Computed values

Within r²SCAN+rVV10, amorphous As38Ge27Se35 (remark: a learned potential made the glass) is found to have a mass density (ρ) of 4.66 g/cm^3.
Within HSE06 hybrid DFT, FeTh2Se5 (C2/c) is found to have a calculated energy band gap of 1.92 eV.
Within r²SCAN+rVV10, Mo(110) on Ti-ended Ti2GaC(0001) (211 MAX structure) is found to have a work of interfacial separation per unit area of 4.97 J m⁻², a min(W_sep, 2γ_metal) of 4.97 J m⁻², a contact angle (CA) of 62 deg and a separation between the metal and substrate slabs of 2.43 angstrom.
Within vdW-DF2, PdCo2Pt5Ni2 (P2/m) (uniaxially strained by +2% along [100]) is found to have a total magnetic moment per atom of 0.67 μB per atom.
Within r2SCAN meta-GGA, Mg2Al3B10 (P6/mmm) is found to have an imaginary part of the dielectric constant due to interband transitions at 0.5 eV of 6.0, an imaginary part of the dielectric constant due to interband transitions at 0.75 eV of 60, an imaginary part of the dielectric constant due to interband transitions at 1 eV of 20, an imaginary part of the dielectric constant due to interband transitions at 1.25 eV of 8.5, an imaginary part of the dielectric constant due to interband transitions at 1.5 eV of 5.2 and an imaginary part of the dielectric constant due to interband transitions at 2 eV of 6.5.
Within r2SCAN meta-GGA, Ca2LaS3 (Immm) is found to have an imaginary part of the dielectric constant due to interband transitions at 0.5 eV of 0.73, an imaginary part of the dielectric constant due to interband transitions at 0.75 eV of 1.8, an imaginary part of the dielectric constant due to interband transitions at 1 eV of 1.3, an imaginary part of the dielectric constant due to interband transitions at 1.25 eV of 0.74, an imaginary part of the dielectric constant due to interband transitions at 1.5 eV of 0.45 and an imaginary part of the dielectric constant due to interband transitions at 2 eV of 1.5.
Within r2SCAN meta-GGA, BiScIn2O6 (R3) is found to have a Pugh's ratio B/G of 2.72, a longitudinal sound velocity of 5.69 km/s, a shear sound velocity of 2.83 km/s, an average sound velocity of 3.17 km/s, a θ_Debye of 399 K and a minimum lattice contribution to the thermal conductivity of 1.1 W/m·K.
TaIrCu4 (F-43m) was studied in DFT (PBEsol), where its lowest q = 0 optical phonon frequency ν_opt (minus sign if imaginary) equals 96.55 cm⁻¹.
V3Co9Si4 (Pm-3m) was studied in DFT (PBEsol), where its calculated density equals 7.61 g/cm^3, its decomposition energy (negative if stable) equals 68 meV atom⁻¹ and its total DOS at the Fermi energy equals 1.14 per eV per atom.
Within r²SCAN+rVV10, BaSnS2 (P21/m) is found to have a conduction-band effective mass of 0.84 m0.
Within r2SCAN meta-GGA, Rb4As2O7 (C2) is found to have a volume per atom of 19.1 Å3/atom.
the cubic PrH2(110)/orthorhombic AlGaN2(100) [wurtzite (11-20)] interface, lattice match 2 was studied in r²SCAN+rVV10 (remark: this method failed a lab check: work of separation), where its interface separation energy equals 1.68 J m⁻².
Within r2SCAN meta-GGA, PdPt3Sb8 (R-3) is found to have a Fermi-level DOS projected onto Pd 4d orbitals (per eV per Pd atom) of 0.067, a Fermi-level DOS projected onto Pt 5d orbitals (per eV per Pt atom) of 0.053, a Fermi-level DOS projected onto Sb 5s orbitals (per eV per Sb atom) of 0.016 and a Fermi-level DOS projected onto Sb 5p orbitals (per eV per Sb atom) of 0.14.
L10 MnPd (P4/mmm) (600 K) was studied in r2SCAN meta-GGA (remark: metallic, and in good metals electrons carry most of the heat; by PBEsol, their part is 61 W/(m K) at 300 K; the lattice part leaves out scattering by electrons, so may be too high), where its κL along a equals 6.1 W/m·K, its LTC along the b-axis equals 6.1 W/m·K and its lattice thermal conductivity along the c axis equals 5.3 W/m·K.
ordered In0.75Al0.25As0.5Sb0.5 (Pmm2) was studied in GAM, where its lowest q = 0 optical phonon frequency ν_opt (minus sign if imaginary) equals 41.48 cm⁻¹.
Within PET-OMat-S (machine-learned potential), Ni3InSn2 (P6/mmm) (+3% biaxial strain in the (0001) plane) (remark: without LO-TO splitting) is found to have a highest-frequency Γ mode without LO–TO splitting of 243 cm⁻¹.